La2NiSi (Amm2) / r2SCAN meta-GGA / volume 24 A^3/atom
Mn5Al2Si3 (P4/nmm) / r2SCAN meta-GGA / magnetic moment per atom 0.0 μB per atom
Cs2UO2I4 (C2/m) / BEEF-vdW / ΔHf -2.0 eV per atom
Li2TiF6 (P-31m), +3.38% shear strain between [0001] and [1-100] / r2SCAN meta-GGA / low-frequency dielectric constant 10
CsBaPO4 (P2_1/m) / r2SCAN meta-GGA / ΔE(VB1–VB2) 0.00 eV
ordered MgTe0.5Se0.5 (Cm), V_Se defect, site 2a at 0.93 0 0.29 / r2SCAN+rVV10 with HSE06 band edges (remark: further charges may be stable) / (0/2+) CTL above the VBM 1.41 eV / (0/2+) CTL below the CBM 1.60 eV / acceptor ionization energy (-/0) 2.76 eV / (-/0) CTL below the CBM 0.25 eV
Ba6La3Cu6Ta3O25 (Cmmm) / r2SCAN meta-GGA / shear modulus 82 GPa / Young's modulus (Y) 208 GPa
C12H16Br2CuN8 (C2/c) / HSE06 hybrid DFT / largest magnitude of the magnetisation integrated over one Cu-centred atomic sphere 0.72 Bohr magnetons
ScOsB2 (Pnma) / r2SCAN meta-GGA / ΔHf -0.7 eV per atom
MgCdSi2As4 (I-4), P_Si defect, site 2d at 0 0.5 0.75, in the growth that favours it most / r2SCAN with HSE06 band edges (remark: further charges may be stable) / charge-state +1 formation energy (EF at the VB maximum) 0.27 eV / charge-state 0 formation energy (EF at the VB maximum) 1.67 eV / charge-state -1 formation energy (EF at the VB maximum) 3.01 eV / charge-state -2 formation energy (EF at the VB maximum) 5.18 eV / charge-state -3 formation energy (EF at the VB maximum) 7.39 eV
MgTeO4 (P2/c), V_Mg defect / r2SCAN with HSE06 band edges (remark: further charges may be stable) / (2-/-) CTL above the VBM 2.02 eV / (2-/-) CTL below the CBM 1.60 eV
GeAsS (Pnna) / r2SCAN+rVV10 / ΔHf -0.3 eV per atom